DFT results

compound; space group; method; net magnetic moment [μB per formula unit]
Sr2CuInO3S; P4/nmm; DFT (r2SCAN); 0.00
olivine-type Mn2GeSe4; -; r²SCAN+rVV10; 0.00